First-principles data

crystal  symmetry  theory  remark  result
hcp osmium  -  PW91  -  unit cell volume 28.63 Å³; number of atoms in the cell 2
trigonal TaW8  P-3m1, #164  DFT-r2SCAN  -  unit cell volume (9 atoms) 144.8 Å³
hexagonal MoZrN2  P-6m2, #187  MACE-MPA-0 (machine-learned potential)  doubtful: it relaxed to a cell whose proportions differ from the given one's by over 8%  unit cell volume 44.69 Å³; number of atoms in the cell 4; volume per atom 11.17 Å³
tetragonal TiZnSb  P4/nmm, #129  DFT-PBE  -  unit cell volume (Z = 2) 117.7 Å³; volume per atom 19.61 Å³
Rb4Ti4Si3O16  R3m  DFT-r2SCAN  -  unit cell volume (hexagonal axes, Z = 3) 1386 Å³
monoclinic MgRu8Ga23  Cm, #8  DFT-r2SCAN  -  unit cell volume (Z = 2) 1130 Å³
orthorhombic TiVW2N2  C2221, #20  DFT-r2SCAN  -  unit cell volume (Z = 4) 276.6 Å³
orthorhombic Sc4PdTe  Pnma, #62  DFT-r2SCAN  -  unit cell volume (24 atoms) 525.6 Å³
rhombohedral ZnAl3ZrN5  R3m, #160  DFT-r2SCAN  -  unit cell volume (hexagonal axes) 334.8 Å³; number of atoms in the cell 30
tetragonal TeO2 (tellurium(IV) oxide)  P42/mbc, #135  SCAN+rVV10  -  unit cell volume (Z = 8) 380.8 Å³
rock-salt lead monoselenide  -  DFT-PBE  -  unit cell volume (8 atoms) 240.4 Å³
Ga2AlP3  I-4m2  DFT-r2SCAN  -  unit cell volume (Z = 2) 244.3 Å³